| Compound | Space group | System | Functional | Remark | Result |
|---|---|---|---|---|---|
| Fr2ThPo3 | C2/m, no. 12 | - | r²SCAN+rVV10 | - | E above hull 0.0 meV atom⁻¹; mass density 7.34 g/cm³; ΔE_f with SOC -1.081 eV atom⁻¹ |
| MgCoGe2O6 | C2/c, no. 15 | - | r²SCAN+U | - | cell volume per atom 11.0 Å³/atom |
| TaPt6Zn | P4/mmm | - | r2SCAN | metallic, and in good metals electrons carry most of the heat | ratio of bulk modulus to shear modulus 2.61; longitudinal elastic wave velocity (v_l) 4.45 km s⁻¹; shear sound velocity 2.24 km s⁻¹; mean sound velocity v_m 2.51 km s⁻¹; Debye temperature θ_D 302 K; amorphous limit of the lattice thermal conductivity 0.81 W m⁻¹ K⁻¹ |
| ordered Mg0.75Zn0.25O | Pm-3m, no. 221 | Li_Zn, growth conditions giving the lowest defect formation energy | r²SCAN with HSE06 band edges | further charges may be stable | formation energy (charge -1, Fermi level at VBM) 1.22 eV |
| CoNi2 | Pnma, no. 62 | - | r²SCAN with spin–orbit coupling | - | spin magnetization 1.22 T |
| MoNi2Zn (110) | P4/mmm, no. 123 | 11.1 Å thick | LDA | doubtful: it includes the strain energy of another functional's geometry | specific surface energy 2.61 J/m^2 |
| KHgScCl6 | P-31c, no. 163 | - | r²SCAN+rVV10 shifted to the HSE06 gap | - | long-wavelength index of refraction 1.79; ε_∞ 3.20; refractive index at 589 nm 1.83; optical birefringence (λ → ∞) 0.044; birefringence at 589 nm 0.054; Abbe number 25 |
| ordered Mg0.5Hg0.5O | R-3m, no. 166 | - | r2SCAN | - | shear modulus 29 GPa; tensile modulus 81 GPa |